First-principles data

Within r2SCAN + SOC, Cu2ZnSiTe2S2 (C2) (remark: The undoped crystal's own electrons and holes change the coefficient by 10 μV/K or more up to 10¹⁸ per cm³ at 900 K, and the second set's often at heavier doping and lower temperature too. Those values hang on the gap, and on giving electrons and holes the same relaxation time. r2SCAN usually makes a gap too narrow. HSE06 gives these bands a gap of 1.66 eV) is found to have a undoped conductivity over relaxation time (best conducting, 600 K) of 0.00022 ×10¹⁸ per Ω m s, a undoped conductivity over relaxation time (best conducting, 900 K) of 0.014 ×10¹⁸ per Ω m s, a undoped conductivity over relaxation time (second, 600 K) of 0.00020 ×10¹⁸ per Ω m s, a undoped conductivity over relaxation time (second, 900 K) of 0.013 ×10¹⁸ per Ω m s, a undoped conductivity over relaxation time (third, 600 K) of 0.00018 ×10¹⁸ per Ω m s and a undoped conductivity over relaxation time (third, 900 K) of 0.011 ×10¹⁸ per Ω m s.
InRhF6 (C2/m) was studied in r2SCAN+rVV10, where its rms displacement at 298 K (In, a) equals 0.072 Å, its rms displacement at 298 K (In, b) equals 0.148 Å, its rms displacement at 298 K (In, c) equals 0.077 Å, its rms displacement at 298 K (Rh, a) equals 0.073 Å, its rms displacement at 298 K (Rh, b) equals 0.101 Å and its rms displacement at 298 K (Rh, c) equals 0.071 Å.
C16H12Cd3N2O16 (P-1) was studied in r2SCAN+rVV10, where its volume equals 10.0 Å³/atom.
Within HSE06, antisite N on the O site (N_O) in melt-quenched amorphous Si36.36O45.45N18.18 (remark: this method missed its lab check in oxides; a learned potential made the glass; HSE06 spreads holes too much in silica) is found to have a standard deviation over sites of the vertical level above valence band (charge +1 to 0) of 0.41 eV, a standard deviation over sites of the vertical level above valence band (charge 0 to -1) of 0.40 eV and a standard deviation over sites of the vertical level above valence band (charge -1 to 0) of 0.40 eV.
Within r2SCAN+rVV10, MnSe5 (P2/m) is found to have a net moment of 0.00 μB/atom.
Ni2Pd3Pt3 (Immm) was studied in r²SCAN, where its resistivity times mean free path along worst axis equals 8.88 ×10⁻¹⁶ Ω m² and its spin polarisation of current equals 13 %.
Sr2YNi9 (R-3m) was studied in r²SCAN, where its states at the Fermi level equals 0.62 per eV per atom.
Pb2HgSe2Te (Cm) was studied in PBEsol, where its lowest optical phonon at the zone centre (negative if imaginary) equals 28.23 cm⁻¹.
Mg3Zn4Al2 (C2/m) was studied in r²SCAN, where its theoretical band gap equals 0.00 eV.
Within r2SCAN+rVV10, ZrH2 (101) on BeO2H2 (011) is found to have a shortest distance across of 2.20 Å and an interface dipole of 1.08 eV.
SrLaPd2As2 (P-3m1) was studied in r²SCAN, where its shear modulus equals 36.8 GPa, its Young's modulus equals 96.0 GPa, its Poisson ratio equals 0.31, its density equals 7.06 g/cm³, its hydrostatic bulk modulus equals 78.6 GPa and its universal anisotropy index equals 0.40.
La3ZnGa2 (P4/mmm) was studied in r²SCAN, where its colour CIELAB (L*) equals 83, its colour CIELAB (a*) equals -4, its colour CIELAB (b*) equals 0.00 and its colour CIELAB (C*) equals 4.
Within r2SCAN+rVV10, La4N2Se3 (C2/c) is found to have a rms displacement at 298 K (La, a) of 0.081 Å, a rms displacement at 298 K (La, b) of 0.079 Å, a rms displacement at 298 K (La, c) of 0.088 Å, a rms displacement at 298 K (N, a) of 0.088 Å, a rms displacement at 298 K (N, b) of 0.086 Å and a rms displacement at 298 K (N, c) of 0.094 Å.
TaP (Cmcm) (+2% biaxial strain in the (001) plane) was studied in SCAN, where its volume equals 15.8 Å³/atom.
Within r²SCAN, Ti2MoS4 (C2/m) is found to have a net moment of 0.00 μB/atom.
Within r2SCAN+rVV10, SnPtS2Te2 (P3m1) (remark: doubtful: it relaxed to a cell whose proportions differ from the given one's by over 8%) is found to have a density of states within about 0.2 eV of the Fermi level of 0.233 states/eV per atom.
Ca2Zn4AlSi3 (C222) was studied in PBEsol, where its energy of formation equals -0.26 eV/atom.
Within r²SCAN, La2IrPdC (P4/mmm) is found to have a plasma frequency of 4.45 eV, a rms Fermi velocity of 6.48 ×10⁵ m/s, a resistivity times mean free path of 16.5 ×10⁻¹⁶ Ω m², a lowest plasma frequency of 3.58 eV, a highest plasma frequency of 5.82 eV and a resistivity times mean free path along best axis of 10.6 ×10⁻¹⁶ Ω m².
Within r²SCAN, Ca5Cu4S7 (P-3m1) is found to have a net moment of 0.00 μB/atom.
HfAlC2 (P4/mmm) (+2.4% uniaxial strain along [001], other dimensions held) was studied in HISS, where its lowest optical phonon at the zone centre (negative if imaginary) equals 185.4 cm⁻¹.
Within PBEsol, Si substituting for Sb in AuInSb (F-43m) (1 in 8) (remark: doubtful) is found to have a density of states within about 0.4 eV of the Fermi level of 0.497 states/eV per atom.
Within r2SCAN+U+rVV10, Rb4MnBr6 (R-3c) is found to have a rms displacement at 298 K (Rb, c) of 0.161 Å, a rms displacement at 298 K (Rb, perpendicular to c) of 0.173 Å, a rms displacement at 298 K (Mn, c) of 0.129 Å, a rms displacement at 298 K (Mn, perpendicular to c) of 0.137 Å, a rms displacement at 298 K (Br, c) of 0.148 Å and a rms displacement at 298 K (Br, perpendicular to c) of 0.152 Å.
Within r2SCAN with hybrid band edges, 4H-SiC with an Al0.6Y0.4O1.5 overlayer (remark: a learned potential made the glass; this method failed a lab check: barrier for electrons) is found to have an electron barrier of 0.758 eV.
Within r²SCAN, SrCu2S2 (Fddd) is found to have an energy above hull of 82 meV/atom, a cohesive energy of 4.14 eV/atom and a density of 4.90 g/cm³.
Within r²SCAN, a self-trapped electron in SrAl2O4 (P63) (remark: no self-trapped carrier was found) is found to have a trapping energy of 0.00 eV.
Ti2PdSn (I4/mmm) was studied in r²SCAN, where its states at the Fermi level equals 0.68 per eV per atom.
Within r2SCAN+rVV10, a W (111) contact to 1L Sb2Te3 (remark: the sheet didn't stay whole) is found to have a unrelaxed work of separation of 4.14 J/m², a spacing of 1.69 Å, a work function of the contact of 4.22 eV and a change of vacuum level on adding the sheet of 0.384 eV.
Within r2SCAN+rVV10, Hf3TiBi4 (Pmmn) is found to have a nearest neighbours (Ti–Bi) of 2.94 Å and a nearest neighbours (Hf–Bi) of 2.98 Å.
Within r²SCAN, SrScPt2 (R-3m) is found to have a mean interband ε2 from 800 to 2500 nm of 24.
Within G0W0 from r2SCAN, with spin-orbit coupling where it matters, at 300 K, ScGeS3 (P-31m) is found to have a density-of-states mass of the holes by G0W0 of 5.11 mₑ.
Electrons in stannite Cu2CdSnS4 (I-42m) was studied in HSE06 + SOC, where its Seebeck coefficient at 600 K (doping 1e+18 per cm³) equals -350 μV/K, its Seebeck coefficient at 600 K (doping 1e+19 per cm³) equals -168 μV/K and its Seebeck coefficient at 600 K (doping 1e+20 per cm³) equals -56 μV/K.
Within B1WC, ordered Sn0.25Si0.75 (Pmmn) (-2.25% biaxial strain in the (010) plane) is found to have an energy relative to the unstrained cell of 13.43 meV/atom and a mean in-plane stress, positive in tension of -4.111 GPa.